First-principles data

| Formula | Space group | System | Theory | Remark | Surface energy σ [J/m2] |
|---|---|---|---|---|---|
| orthorhombic BiMg2VO6 | No. 62 | (101) face | r2SCAN | perhaps lowered by a distortion | 0.93 |
| UMoC2 | Pnma | (001) surface, 5.5 Å film | LDA+SOC | doubtful: it includes the strain energy of another functional's geometry | 3.44 |